Simulation summary

[r2SCAN+rVV10] amorphous C60Si20H15N5 at 2.376 g/cm³ (remark: a learned potential made the glass): Young's modulus = 199.472 GPa, average CN = 3.483, average distance between bonded atoms = 1.689 Å, formation energy = 0.274 eV atom⁻¹, P = 0.188 GPa
[r2SCAN+rVV10] a-SiN:H (70 at.% Si, 14 at.% N and 16 at.% H, mass density 2.475 g cm⁻³) (remark: a learned potential made the glass): Young's modulus = 118.744 GPa, average CN = 3.853, average distance between bonded atoms = 2.178 Å, formation energy = -0.021 eV atom⁻¹, P = 4.141 GPa